{"formula": "monoclinic Ni2PdSnO5", "sg": "Pm", "xc": "r²SCAN+U+rVV10", "net moment [μB/formula unit]": 0.50}